Within PBEsol, rhombohedral Cl6 In1 Ti1 Tl2 [#148] is found to have a unit cell volume (hexagonal axes, Z = 3) of 849.4 Å³ and a volume per atom of 28.31 Å³.

Within HSE06, LaCo [Cmcm] is found to have a unit cell volume of 202.6 Å³ and a number of atoms in the cell of 8.

Within r²SCAN+rVV10, Li3TaS4 [P-43m] is found to have a unit cell volume (Z = 1) of 216.0 Å³.

cubic Rh3 W1 [#221] was studied in r2SCAN, where its unit cell volume (Z = 1) equals 56.33 Å³ and its volume per atom equals 14.08 Å³.